With r2SCAN, we obtain for Ag$_{5}$Al$_{2}$ [C2/m, No. 12] a unit cell volume of 232.3 Å³ and a number of formula units Z of 2.
With r2SCAN, we obtain for gallium monoselenide [I4/mcm, No. 140] a unit cell volume (Z = 8) of 380.5 Å³.
With PBE, we obtain for cadmium(II) selenide [Fm-3m, No. 225] a unit cell volume of 188.8 Å³ and a number of formula units Z of 4.
With r2SCAN+U+rVV10, we obtain for amarantite (Fe$_{2}$O(SO$_{4}$)$_{2}$·7H$_{2}$O) a unit cell volume (Z = 2) of 645.3 Å³.
With r2SCAN, we obtain for Ga$_{7}$Te$_{10}$ [R32, No. 155] a unit cell volume (hexagonal axes) of 3326 Å³ and a number of formula units Z of 6.
With r2SCAN+rVV10, we obtain for BaRu$_{4}$P$_{4}$ [Cmmm, No. 65] a unit cell volume of 387.2 Å³ and a number of formula units Z of 2.
With PBEsol, we obtain for FePt$_{3}$Cu$_{2}$ [P4/mmm, No. 123] a unit cell volume (6 atoms) of 80.16 Å³.
Calculations on CoNiSi$_{4}$ [P4/mmm, No. 123] with PBE yield a unit cell volume of 77.61 Å³ and a number of formula units Z of 1.
Calculations on caesium lead iodide [R-3c, No. 167] with PBEsol+D3(BJ) yield a unit cell volume (hexagonal axes) of 1339 Å³ and a number of atoms in the cell of 30.
With r2SCAN, we obtain for Ni3Bi2Se2 [R-3m] a unit cell volume (hexagonal axes) of 399.0 Å³ and a number of formula units Z of 3.
With r2SCAN+rVV10, we obtain for BeB$_{2}$O$_{4}$ [Iba2, No. 45] a unit cell volume (Z = 4) of 253.7 Å³.
With r2SCAN+rVV10, we obtain for ZnIn$_{3}$AsS$_{4}$ [P1, No. 1] a unit cell volume of 225.2 Å³ and a number of formula units Z of 1.
Calculations on TlZnVO$_{4}$ [P2$_{1}$, No. 4] with PBE+U yield a unit cell volume of 495.6 Å³ and a number of formula units Z of 4.
Calculations on CsCl-type IrAl with PBEsol yield a unit cell volume (2 atoms) of 26.71 Å³ and a volume per atom of 13.36 Å³.
Calculations on Cu$_{2}$TiO$_{3}$ [P4/mmm, No. 123] with HSE06 yield a unit cell volume (48 atoms) of 1535 Å³.
With r2SCAN, we obtain for Sc4MgCu2Au [R-3m] a unit cell volume (hexagonal axes) of 456.5 Å³, a number of atoms in the cell of 24 and a volume per atom of 19.02 Å³.
Calculations on NbV$_{3}$O$_{8}$ [P2/m, No. 10] with r2SCAN+U yield a unit cell volume of 126.1 Å³, a number of atoms in the cell of 12 and a volume per atom of 10.51 Å³.
Calculations on Li$_{5}$NCl$_{2}$ [R-3m, No. 166] with r2SCAN yield a unit cell volume (hexagonal axes, Z = 3) of 324.7 Å³.
Calculations on Au2In [I4/mcm] with r2SCAN+D3(BJ)-ATM yield a unit cell volume (12 atoms) of 247.2 Å³.
With MACE-MPA-0 (machine-learned potential), we obtain for CuCo2Ni [Pmm2] a unit cell volume of 44.61 Å³, a number of atoms in the cell of 4 and a volume per atom of 11.15 Å³.
Calculations on YSc2Pd4In [R-3m] with r2SCAN yield a unit cell volume (hexagonal axes) of 445.7 Å³ and a number of formula units Z of 3.
Calculations on Mg6Pd3Sn [P4/mmm] with r2SCAN yield a unit cell volume (10 atoms) of 184.3 Å³ and a volume per atom of 18.43 Å³.
Calculations on Ti$_{4}$VSn$_{3}$ [P-31m, No. 162] with r2SCAN yield a unit cell volume of 297.0 Å³ and a number of atoms in the cell of 16.
With r2SCAN+U, we obtain for Ag$_{2}$CoIO$_{6}$ [R3, No. 146] a unit cell volume (hexagonal axes, 30 atoms) of 374.4 Å³.